crystal; symmetry; system; functional; remark; result
monoclinic Mg₃In₅; Cm; -; r²SCAN; -; "plasma frequency ωp 5.16 eV; square root of the mean-square Fermi velocity 8.18 ×10⁵ m/s; ρλ 16.0 ×10⁻¹⁶ Ω m²; lowest plasma frequency ωp 4.63 eV; maximum Drude plasma frequency 5.89 eV; resistivity scaling figure of merit ρλ for the best axis 12.6 ×10⁻¹⁶ Ω m²"
amorphous P₀.₇Sc₀.₃O₂.₂/InGaP₂ insulator-semiconductor interface; -; -; r²SCAN with hybrid band edges; "a learned potential made the glass; this method failed its lab check"; "CBO (P₀.₇Sc₀.₃O₂.₂ − InGaP₂) 3.715 eV; VBO (InGaP₂ − P₀.₇Sc₀.₃O₂.₂) 3.619 eV"
MgZn3S4; Pm; -; r²SCAN; -; "frequency of the strongest Raman-active phonon 100 1/cm; percentage contribution of the strongest mode to the total integrated Raman intensity 11; differential Raman cross section per unit volume of the strongest line 7.1 ×10⁻⁹ per cm per sr; total Raman scattering efficiency S 63 ×10⁻⁹ per cm per sr; average high-frequency dielectric constant ε∞ 4.94"
tetragonal CsRb₂Hg₂Br₇; I4/mmm; -; r²SCAN+rVV10; -; cell volume per atom 35.5 Å^3/atom
orthorhombic UBrCl₂; Cmcm; -; r²SCAN+rVV10; -; me* 1.20 m_e
FeCoAl2; P2/m; double counting: fixed, bands: pbesol, kelvin: 600; PBEsol+DMFT at 600 K with a fixed double counting, paramagnetic; -; "DMFT gap in the paramagnetic phase 0.0 eV; ratio of the DMFT effective mass to the band mass 1.99; DMFT Sommerfeld coefficient Cel/T per formula unit 17.5 mJ/(mol K²); largest screened local moment along one axis from paramagnetic DMFT 0.79 μ_B; largest equal-time local moment along one axis in DMFT 1.83 μ_B"
tetragonal ordered Hf₀.₂Zr₀.₈C; I4/mmm; -; r²SCAN; -; electron-phonon resistivity at 300 K 18.7 micro-ohm cm
trigonal ordered Mg₀.₅Zn₀.₅S₀.₂₅Se₀.₇₅; P3m1; -; PET-OMat-S+D3(BJ) (machine-learned potential); -; lowest zone-center optical phonon frequency (negative if imaginary) 37.75 1/cm